First-principles data

La4YTi4N10 (I4mm, No. 107) by r²SCAN -> cell volume V (38 atoms) 544.2 Å³
ordered Mg0.5Zn0.5Te (P3m1, No. 156) by PBEsol -> cell volume V (4 atoms) 122.6 Å³, volume per atom 30.64 Å³
NaLiNbBr6 (P-31c, No. 163) by r²SCAN+rVV10 -> cell volume V (Z = 2) 496.1 Å³
Nb3VO8 (Pmmm, No. 47) by MACE-MPA-0 (machine-learned potential) -> cell volume V 144.1 Å³, number of formula units Z 1
Li7Mn5As6 (C222, No. 21) by PBE -> cell volume V 634.3 Å³, number of atoms in the cell 36, volume per atom 17.62 Å³
Pt4Pd6LiAu (I4/mmm, No. 139) by PBEsol -> cell volume V (24 atoms) 352.5 Å³
ZrMoGe4 (Cmmm) by PBEsol -> cell volume V 194.5 Å³, number of formula units Z 2
Mn3Sn (P63/mmc) by MACE-MPA-0 (machine-learned potential) -> cell volume V (Z = 2) 111.3 Å³, volume per atom 13.91 Å³
KLi2Bi (P63/mmc, No. 194) by r²SCAN+rVV10 -> cell volume V 236.2 Å³, number of atoms in the cell 8
KMoO3F (P21/m, No. 11) by r²SCAN -> cell volume V 190.6 Å³, number of formula units Z 2
SrZnNpO5 (C2/c, No. 15) by r²SCAN+U -> cell volume V 488.3 Å³, number of formula units Z 4
Mo2VN3 (Pmn21, No. 31) by PET-OMat-S (machine-learned potential) -> cell volume V (12 atoms) 116.0 Å³